We ran r2SCAN with HSE06 band edges on interstitial H in BaWO4 in P21/c and found that its (+1/0) CTL above the VBM is 3.75 eV and its (+1/0) CTL below the CBM is 1.39 eV.